First-principles data

DFT (r2SCAN) predicts that Ca1 Mg6 O8 Zn1 (P4/mmm) (at 300 K) has a cubic force at classical thermal amplitudes (% of harmonic) of 13 and a percentage share of four-phonon interactions in the scattering of heat-conducting phonons of 11.

DFT (r2SCAN) gives fergusonite LaNbO$_4$ (C2/c) (at 600 K) a cubic force at classical thermal amplitudes (% of harmonic) of 21, a percentage share of four-phonon interactions in the scattering of heat-conducting phonons of 27 and a coherences' conductivity κ$_C$ as a percentage of total lattice thermal conductivity of 37.

DFT (r2SCAN) predicts that spinel CdCr2S4 (Fd-3m) (at 300 K) has a cubic force at classical thermal amplitudes (% of harmonic) of 16, a percentage share of four-phonon interactions in the scattering of heat-conducting phonons of 6 and a coherences' conductivity κ$_C$ as a percentage of total lattice thermal conductivity of 3.

DFT (r2SCAN) gives Sr5Au2O8 (I4/mmm) (at 600 K) a cubic force at classical thermal amplitudes (% of harmonic) of 24, a percentage share of four-phonon interactions in the scattering of heat-conducting phonons of 17 and a coherences' conductivity κ$_C$ as a percentage of total lattice thermal conductivity of 21.

r²SCAN+U gives Fe1 Ni1 O12 Ta4 (Cmmm) (at 300 K) a cubic force at classical thermal amplitudes (% of harmonic) of 14, a percentage share of four-phonon interactions in the scattering of heat-conducting phonons of 14 and a coherences' conductivity κ$_C$ as a percentage of total lattice thermal conductivity of 10.

DFT (r2SCAN) predicts that TaON (I41md) (at 600 K) has a cubic force at classical thermal amplitudes (% of harmonic) of 18, a percentage share of four-phonon interactions in the scattering of heat-conducting phonons of 18 and a coherences' conductivity κ$_C$ as a percentage of total lattice thermal conductivity of 8.

DFT (r2SCAN) predicts that S1 Se2 Y2 (Cmcm) (at 600 K) has a cubic force at classical thermal amplitudes (% of harmonic) of 24, a percentage share of four-phonon interactions in the scattering of heat-conducting phonons of 23 and a coherences' conductivity κ$_C$ as a percentage of total lattice thermal conductivity of 19.

r²SCAN+rVV10 predicts that Ca4 N1 Sb1 Te1 (Cmcm) (at 600 K) has a cubic force at classical thermal amplitudes (% of harmonic) of 22, a percentage share of four-phonon interactions in the scattering of heat-conducting phonons of 13 and a coherences' conductivity κ$_C$ as a percentage of total lattice thermal conductivity of 12.

DFT (r2SCAN) gives Be1 Cd1 Se2 (Pmc2$_1$) (at 300 K) a cubic force at classical thermal amplitudes (% of harmonic) of 20, a percentage share of four-phonon interactions in the scattering of heat-conducting phonons of 11 and a coherences' conductivity κ$_C$ as a percentage of total lattice thermal conductivity of 1.

DFT (r2SCAN) predicts that Ca7CuPt2O12 (C2) (at 600 K) has a cubic force at classical thermal amplitudes (% of harmonic) of 22, a percentage share of four-phonon interactions in the scattering of heat-conducting phonons of 15 and a coherences' conductivity κ$_C$ as a percentage of total lattice thermal conductivity of 42.

DFT (r2SCAN) gives Ba2 O6 Ti1 Zr1 (Fm$\bar{3}$m) (at 300 K) a cubic force at classical thermal amplitudes (% of harmonic) of 13, a percentage share of four-phonon interactions in the scattering of heat-conducting phonons of 12 and a coherences' conductivity κ$_C$ as a percentage of total lattice thermal conductivity of 11.

r²SCAN+rVV10 gives Ag1 Bi1 K2 (Cmcm) (at 300 K) a cubic force at classical thermal amplitudes (% of harmonic) of 28, a percentage share of four-phonon interactions in the scattering of heat-conducting phonons of 19 and a coherences' conductivity κ$_C$ as a percentage of total lattice thermal conductivity of 10.

DFT (r2SCAN) predicts that Cu1 K1 O4 P1 (Cmce) (at 300 K) has a cubic force at classical thermal amplitudes (% of harmonic) of 15, a percentage share of four-phonon interactions in the scattering of heat-conducting phonons of 17 and a coherences' conductivity κ$_C$ as a percentage of total lattice thermal conductivity of 13.

r²SCAN+U predicts that Cu2NiO2 (C2/c) (at 300 K) has a cubic force at classical thermal amplitudes (% of harmonic) of 21, a percentage share of four-phonon interactions in the scattering of heat-conducting phonons of 17 and a coherences' conductivity κ$_C$ as a percentage of total lattice thermal conductivity of 4.

DFT (r2SCAN) gives SrMg2(AsO4)2 (P-1) (at 300 K) a cubic force at classical thermal amplitudes (% of harmonic) of 15, a percentage share of four-phonon interactions in the scattering of heat-conducting phonons of 6 and a coherences' conductivity κ$_C$ as a percentage of total lattice thermal conductivity of 16.

r²SCAN+rVV10 predicts that ordered Hg$_{0.5}$Zn$_{0.5}$Se (I$\bar{4}$2d) (at 300 K) has a cubic force at classical thermal amplitudes (% of harmonic) of 24, a percentage share of four-phonon interactions in the scattering of heat-conducting phonons of 37 and a coherences' conductivity κ$_C$ as a percentage of total lattice thermal conductivity of 13.